Computed values

orthorhombic germanium monotelluride (space group Pnma, no. 62) | r2SCAN meta-GGA | per-axis u_rms of Ge at T = 0 K: 5.1 pm | per-axis u_rms of Ge at T = 300 K: 14.0 pm | per-axis u_rms of Te at T = 0 K: 4.3 pm | per-axis u_rms of Te at T = 300 K: 13.0 pm
Y2SiSe (space group I41/amd) | r2SCAN meta-GGA | formation energy from the elements: -1.5 eV atom⁻¹
O3-type sodium titanium disulfide | r2SCAN meta-GGA | bare conduction-electron plasma energy Ep: 1.66 eV | lowest of the three principal unscreened plasma energies: 0.05 eV | energy of the lowest plasmon mode: 1.38 eV | energy width of the transparent range above the plasmon: 0.82 eV | solar absorptance at zero transmittance: 72 % | daylight transmission at 10 nm thickness: 82 %
tetragonal Ga2GeSc5 (space group I4/mcm, no. 140) | r2SCAN meta-GGA | formation energy from the elements: -0.7 eV atom⁻¹
trigonal GePd6Y2 (space group P-3m1, no. 164) | r2SCAN meta-GGA | Vzz at the Ge nucleus: -8.47 ×10²¹ V/m² | asymmetry parameter η of the Ge EFG tensor: 0.00 | unsigned quadrupole coupling constant (QCC) of Ge: 40.2 MHz | highest Ge NQR frequency: 6.69 MHz
ZnC8O4F4·4H2O (space group P-1) | r2SCAN+rVV10 (remark: without LO-TO splitting) | highest phonon wavenumber at q = 0 (without LO–TO splitting): 3744 cm⁻¹
rhombohedral Ag2F6Pt (space group R-3, no. 148) | r2SCAN+rVV10 | bulk modulus: 43 GPa
Sc2O3 (space group Ia-3), Al migration by the interstitial mechanism, bixbyite, charge +3 | HSE06 hybrid DFT | migration energy (Em) for three-dimensional transport: 1.76 eV
4H-SiC (space group P63mc), vacancy of Si next to interstitial F | HSE06 hybrid DFT (remark: v_Si–F_i can rearrange into a lower defect; v_Si(-4) may not be converged; v_Si can rearrange into a lower defect) | binding energy Eb (> 0 is attractive) for n-type limit, EF = Ec: 1.24 eV
Th3N4 (space group R-3m) | r2SCAN+D4 | lattice parameter a: 3.867 Å | lattice parameter c: 27.329 Å; vs lab value: a = 3.871, c = 27.385 Å (Al4C3 type, 298 K, X-ray powder diffraction)
Ba3CdRu2O9 (space group P63/mmc) | r2SCAN meta-GGA | first-neighbor distance r(Ru–O): 1.89 Å | first-neighbor distance r(Cd–O): 2.22 Å | first-neighbor distance r(Ba–O): 2.95 Å
trigonal Al6PdZr2 (space group P-3m1, no. 164) | r2SCAN meta-GGA | bulk modulus: 118 GPa
monoclinic AlK3Se3 (space group P2_1/c, no. 14) | r2SCAN+rVV10 | electron effective mass in a direction tilted 13 degrees from the a axis: 0.31 m0 | effective mass of electrons in the plane perpendicular to that direction: 0.29 m0
tetragonal CdSc2Se4 (space group I4_1/amd, no. 141), hafnium at the scandium position, 1-in-8 replacement | r2SCAN meta-GGA (remark: doubtful: a missing or small moment may come from starting with too little spin, or none) | theoretical HOMO-LUMO energy gap ΔEHL: 0.000 eV
tetragonal lithium nitride hydride (space group I4_1/a, no. 88) | GW (G₀W₀@r2SCAN) | theoretical direct gap Eg^dir: 3.90 eV | quasiparticle renormalization factor Z at the VBM: 0.71 | CBM quasiparticle weight Z: 0.80
BaPaMoO6 (space group P-31c) | r2SCAN meta-GGA | distance to the convex hull: 131 meV/atom | cohesive energy Ec: 6.49 eV atom⁻¹ | mass density: 6.10 g/cm³ | formation energy per atom including spin-orbit coupling: -3.049 eV atom⁻¹
SrO(100) on a rhombohedral GeTe(11-20) substrate | r2SCAN+rVV10 with HSE06 band edges | electron barrier from GeTe into SrO: 3.45 eV
TiV3 (space group Fm-3m) | HSE03 | average DOS within approximately ±0.4 eV of the Fermi level: 1.464 states/eV per atom
monoclinic Al3GaN4 (space group Cm, no. 8), interstitial hydrogen, growth conditions most conducive to defect formation | r2SCAN with HSE06 band edges | energy of defect formation with the Fermi level at the gap centre: 2.33 eV
Ni8AlB2 (space group C2/m) | r2SCAN meta-GGA | Vzz at the Al nucleus: 0.76 ×10²¹ V/m² | asymmetry parameter η of the Al EFG tensor: 0.80 | unsigned quadrupole coupling constant (QCC) of Al: 2.69 MHz | highest Al NQR frequency: 0.735 MHz | Vzz at the B nucleus: 0.37 ×10²¹ V/m² | asymmetry parameter η of the B EFG tensor: 0.61
tetragonal AuCuPd (space group I4mm, no. 107) | r2SCAN meta-GGA | Pd 4d orbital occupancy per atom: 9.5 | palladium 4d band centre (filled states only, Fermi level at zero): -2.35 eV | Cu 3d orbital occupancy per atom: 9.8 | copper 3d band centre (filled states only, Fermi level at zero): -2.25 eV | Au 5d orbital occupancy per atom: 9.7 | gold 5d band centre (filled states only, Fermi level at zero): -4.36 eV
VMnB2 (space group Pnma) | r2SCAN meta-GGA | ρ × λ (worst axis): 28.7 ×10⁻¹⁶ Ω m²
monoclinic Ca4CdCuO6 (space group C2/m, no. 12) | DFT (PBEsol) | isotropic aggregate VS: 3.287 km/s | Debye temperature ΘD from the average sound velocity: 464.1 K
CHf2S MAX phase | r2SCAN meta-GGA | C33: 356.7 GPa | C44: 153.0 GPa | Poisson's ratio (Hill): 0.211 | polycrystalline P-wave velocity: 5.699 km/s | isotropic aggregate VS: 3.449 km/s | Debye temperature ΘD from the average sound velocity: 462.5 K
FeMnO3 (space group R-3) | SevenNet-l3i5 (machine-learned potential) | lowest zone-centre optic mode frequency (negative when imaginary): -340.9 cm⁻¹
monoclinic O8SrV3 (space group C2/m, no. 12) | r2SCAN+U | ΘCW: 2.2 K
monoclinic Np2PbRb2Se6 (space group C2/m, no. 12) | r2SCAN+rVV10 shifted to the HSE06 gap | theoretical optical absorption onset relative to Eg: 0.15 eV | direct optical absorption onset E_onset at 10 μm⁻¹: 2.79 eV | direct-transition absorption coefficient α(589 nm): 4.3 per μm | limiting efficiency of a 0.5-micrometre-thick solar cell based on the direct absorption spectrum: 22.1 %
tetragonal Cu5Sc4Y (space group P4/mmm, no. 123) | r2SCAN meta-GGA | imaginary dielectric function ε2 (interband only) at 0.5 eV: 77 | imaginary dielectric function ε2 (interband only) at 0.75 eV: 47 | imaginary dielectric function ε2 (interband only) at 1 eV: 16 | imaginary dielectric function ε2 (interband only) at 1.25 eV: 8.1 | imaginary dielectric function ε2 (interband only) at 1.5 eV: 6.6 | imaginary dielectric function ε2 (interband only) at 2 eV: 7.5
cubic PdPtSi2 (space group Fm-3m, no. 225) | PET-OMat-S (machine-learned potential) | average volume per atom: 14 Å³/atom
monoclinic CaI4Li2 (space group C2/m, no. 12) | derived from diffusion Monte Carlo on cohesion (with LDA's fixed nodes) and from the RPA on formation and cohesion (on r2SCAN's orbitals) | cohesive energy missed by the RPA: 0.21 eV atom⁻¹
monoclinic N4SiSnZn2 (space group Pc, no. 7) | r2SCAN meta-GGA | formation energy from the elements: -0.5 eV atom⁻¹
In2GaF6 (space group C2/m) | r2SCAN meta-GGA | average volume per atom: 14 Å³/atom